Simulation summary

KGeSiH (space group P3m1) by G0W0@r²SCAN (with r²SCAN's spin-orbit coupling added) → calculated Eg^dir (G0W0+SOC) 2.47 eV, calculated difference between the direct and fundamental band gaps (G0W0+SOC) 0.00 eV
Ca2PBr (space group R-3m) by G0W0@r²SCAN (with r²SCAN's spin-orbit coupling added) → calculated Eg^dir (G0W0+SOC) 3.10 eV, calculated difference between the direct and fundamental band gaps (G0W0+SOC) 0.03 eV
double perovskite Sr₂LuSbO₆ (space group P2₁/c) by G0W0@r²SCAN (with r²SCAN's spin-orbit coupling added) → calculated Eg^dir (G0W0+SOC) 6.18 eV, calculated difference between the direct and fundamental band gaps (G0W0+SOC) 0.16 eV
Sr₂MgH₆ (space group P-3m1) by G0W0@r²SCAN (with r²SCAN's spin-orbit coupling added) → calculated Eg^dir (G0W0+SOC) 5.28 eV, calculated difference between the direct and fundamental band gaps (G0W0+SOC) 0.41 eV
K₂Li₄Te₃ (space group I4/mmm) by G0W0@r²SCAN (with r²SCAN's spin-orbit coupling added) → calculated Eg^dir (G0W0+SOC) 4.15 eV, calculated difference between the direct and fundamental band gaps (G0W0+SOC) 0.00 eV
LiAsTe2 (space group Cc) by G0W0@r²SCAN (with r²SCAN's spin-orbit coupling added) → calculated Eg^dir (G0W0+SOC) 0.82 eV, calculated difference between the direct and fundamental band gaps (G0W0+SOC) 0.20 eV
HgSiSe₃ (space group C222₁) by G0W0@r²SCAN (with r²SCAN's spin-orbit coupling added) → calculated Eg^dir (G0W0+SOC) 2.29 eV, calculated difference between the direct and fundamental band gaps (G0W0+SOC) 0.00 eV
MoO₂Br₂ (space group Cc) by G0W0@r²SCAN (with r²SCAN's spin-orbit coupling added) → calculated Eg^dir (G0W0+SOC) 2.72 eV, calculated difference between the direct and fundamental band gaps (G0W0+SOC) 0.02 eV